Calculated properties

Ba₈Bi₄O₁₇ [I4mm]
functional: r2SCAN
electrons per atom (filled shells, Ba 5p): 5.9
band centre from the valence band top (filled shells, Ba 5p): -11.85 eV
electrons per atom (filled shells, Bi 6s): 1.1
band centre from the valence band top (filled shells, Bi 6s): -9.01 eV
electrons per atom (filled shells, Bi 6p): 1.2
band centre from the valence band top (filled shells, Bi 6p): -4.24 eV

Hf₂Ir₃Mg₂ [R3̄m]
functional: r2SCAN
unscreened plasma energy of free electrons: 4.14 eV
least unscreened plasma energy over polarisations: 3.27 eV
lowest plasmon: 14.43 eV
plasmonic quality −ε1/ε2 at 633 nm: 0.12
sunlight absorbed by an opaque piece: 44 %
daylight through a 10 nm film: 32 %

AlCoF₅ (100) surface [Immm]
functional: r2SCAN
surface energy: 0.66 J/m2

C₉H₉ClN₂O₂ [P1̄]
functional: r²SCAN+rVV10
bulk modulus: 15 GPa

B₂CrIr₅Mg₂ [P4/mbm]
functional: r2SCAN
density: 13.92 g/cm³
energy above competing phases: -12 meV/atom
cohesive energy: 5.95 eV/atom
states at Fermi level: 0.20 per eV per atom

Ge₄MgMn₂O₁₂ [C2]
functional: r²SCAN+U and HSE06
electronic permittivity: 3.54
ionic permittivity: 6.28
refractive index: 1.88
birefringence: 0.129
reflectance below the gap: 0.094
electronic polarisability: 24.9 Å³ per formula unit

C₉H₉BrO [P2₁/c]
functional: r²SCAN+rVV10
energy above hull: 163 meV/atom
cohesive energy: 4.88 eV/atom
density: 1.79 g/cm³

zircon-type LuVO4 [I41/amd], interstitial H
functional: r²SCAN with HSE06 band edges
transition level above valence band (+1/0): 3.53 eV
transition level below conduction band (+1/0): 0.95 eV

FeMn₂O₁₈Ta₆ [C2/m]
functional: r²SCAN+U
electrons per atom (filled shells, Mn 3d): 5.1
band centre from the valence band top (filled shells, Mn 3d): -2.42 eV
electrons per atom (filled shells, Fe 3d): 6.1
band centre from the valence band top (filled shells, Fe 3d): -3.27 eV
electrons per atom (filled shells, Ta 5d): 2.3
band centre from the valence band top (filled shells, Ta 5d): -5.31 eV

KZn2Br5 [P21/m]
functional: r²SCAN+rVV10
distance to the next valence band: 0.02 eV

AlKO₄Zn₂ [I4̄2m]
functional: PBEsol
remark: doubtful
hole mass (harmonic mean over directions): 2.546 m_e

Al₃CoCuIr [P4mm]
functional: PBEsol
net moment: 0.05 μB/atom

Na₂NbO₄Rb [I4̄2m]
functional: PBEsol, with HSE06's band energies
acoustic phonons' share of the electrons' resistance, to the nearest 5%: 15 %
momentum relaxation time of electrons: 8 fs
electron mobility from full matrix elements, along the best axis: 23 cm²/(V s)
size of the Seebeck coefficient with 10¹⁸ electrons per cm³, by that model: 410 μV/K
electrons' density-of-states mass on HSE06's bands: 0.64 mₑ
electron mobility in the basal plane, where the crystal is tetragonal, trigonal or hexagonal: 23 cm²/(V s)

As₂Mg₂O₈Sr [R3̄]
functional: r²SCAN+D3(BJ)
mean electron mass: 0.43 m_e

CoPO3F·3H2O [P-1], (11-1) surface, ending in 2 H over half a plane of O, half a plane of O and PO2FH2
functional: r²SCAN+U+rVV10
moment within spheres of topmost atoms (Co): 2.59 μB

CaAu2GaAl [P4/nmm]
functional: r2SCAN
colour CIELAB (L*): 83
colour CIELAB (a*): 1
colour CIELAB (b*): -1
colour CIELAB (C*): 1

Ag₂Cl₄HNa [Fmm2]
functional: r2SCAN
hole mass (along c): 0.39 m_e
hole mass (along a): 0.58 m_e

BOs₃Pa (101̄0) surface [P6₃/mmc]
functional: r²SCAN+rVV10
surface energy: 3.01 J/m2

BiILi₂O₅ [P1̄]
functional: r2SCAN
energy of formation: -1.27 eV/atom

Ca₂NNiPt [P4/mmm]
functional: HSE06
lowest optical phonon at the zone centre (negative if imaginary): 53.10 cm⁻¹

Ag₆ScY₅ [Cmmm]
functional: r2SCAN
electrons per atom (filled shells, Y 4d): 2.2
band centre from the Fermi level (filled shells, Y 4d): -1.92 eV
electrons per atom (filled shells, Sc 3d): 1.7
band centre from the Fermi level (filled shells, Sc 3d): -1.58 eV
electrons per atom (filled shells, Ag 4d): 9.7
band centre from the Fermi level (filled shells, Ag 4d): -5.24 eV

C₂₂H₁₄N₂ [P2₁/c], at 4 GPa
functional: rVV10
mean electron mass: 1.16 m_e

BaP₁₀Sn₇ [P1]
functional: PBEsol
remark: doubtful
mean electron mass: 0.35 m_e

Na2Mn2Cl7 [C2/m]
functional: r²SCAN+U+rVV10
Curie Weiss temperature: 775 K

AsGaSnSr₂ [P2₁/m]
functional: r²SCAN+rVV10
reflectance (450 nm): 39 %
reflectance (550 nm): 38 %
reflectance (633 nm): 39 %
reflectance (650 nm): 40 %

CsLiThO3 [Cmcm]
functional: r2SCAN
hole mass (along c): 0.54 m_e
hole mass (along a): 2.5 m_e

Hf₃Sn [Pm3̄m]
functional: r2SCAN
volume: 21.5 Å³/atom

O₉Ta₃Y [P1]
functional: r2SCAN
elastic constant (C11): 229 GPa
elastic constant (C12): 133 GPa
elastic constant (C13): 93.8 GPa
elastic constant (C22): 284 GPa
elastic constant (C23): 85.2 GPa
elastic constant (C33): 376 GPa

BaBi₂Pd [Cmmm]
functional: r²SCAN+rVV10
states at the Fermi level per eV per atom of its element (Ba 5d): 0.15
states at the Fermi level per eV per atom of its element (Pd 4d): 0.058
states at the Fermi level per eV per atom of its element (Bi 6s): 0.020
states at the Fermi level per eV per atom of its element (Bi 6p): 0.18

InPt₄Si₃Y₂ [P4̄m2]
functional: r2SCAN
unscreened plasma energy of free electrons: 4.95 eV
least unscreened plasma energy over polarisations: 4.44 eV
lowest plasmon: 17.16 eV
plasmonic quality −ε1/ε2 at 633 nm: 0.15
sunlight absorbed by an opaque piece: 43 %
daylight through a 10 nm film: 39 %

GeS₂Sr [Pm]
functional: r²SCAN shifted to the HSE06 gap
refractive index at long wavelengths: 2.79
electronic permittivity: 7.81
refractive index at 589 nm: 3.12
birefringence at long wavelengths: 0.524
birefringence at 589 nm: 1.024
onset of direct absorption at 1 per μm: 1.42 eV

PbS₃ [P2₁/m]
functional: r²SCAN+rVV10
gap slope with pressure: -156 meV/GPa
computed gap slope with log volume: 2.73 eV
computed least direct gap slope with log volume: 2.70 eV
hydrostatic bulk modulus: 17.5 GPa